Q: What does r²SCAN give for NbMnPd6 [P4/mmm]?
A: The net magnetic moment is 0.00 μB/formula unit.